DFT results

Pd8In2Ga in Immm was studied in DFT (r2SCAN), where its mean Bader charge on palladium atoms equals -0.29 e, its mean Bader charge on indium atoms equals 0.80 e and its mean Bader charge on gallium atoms equals 0.68 e. Hf2AsSe2 in R-3m, No. 166 was studied in r²SCAN+rVV10, where its mean Bader charge on hafnium atoms equals 1.89 e, its mean Bader charge on arsenic atoms equals -1.74 e and its mean Bader charge on selenium atoms equals -1.02 e.